First-principles data

## orthorhombic ordered Mg<sub>0.5</sub>Zn<sub>0.5</sub>LaGe (space group Immm)
DFT-PBEsol results
cell volume (12 atoms): 279.1 Å³
volume per atom: 23.26 Å³

## lanarkite-type Pb<sub>2</sub>O<sub>5</sub>Se
DFT (r2SCAN) results
unit-cell volume: 532.5 Å³
number of atoms in the cell: 32

## tetragonal BiMgBaSb (space group I4/mmm)
r2SCAN+rVV10 results
unit cell volume (Z = 4): 527.0 Å³

## CaRu2Ga3 (space group P6/mmm)
MS2 results
cell volume V: 103.5 Å³
number of atoms in the cell: 6
volume per atom: 17.25 Å³

## triclinic MnVO<sub>7</sub>As (space group P1)
r2SCAN+U results
volume of the conventional unit cell: 119.8 Å³
number of atoms in the cell: 10

## PbScO2F (space group P21/m)
DFT-PBEsol results
cell volume (Z = 2): 154.1 Å³
volume per atom: 15.41 Å³

## tetragonal Cd<sub>2</sub>BaPAs (space group P4mm)
DFT-PBE results
unit cell volume: 152.5 Å³
number of formula units Z: 1

## cubic HfS<sub>2</sub> (hafnium disulfide) (space group Fd-3m)
DFT-PBE results
unit cell volume: 1118 Å³
number of atoms in the cell: 48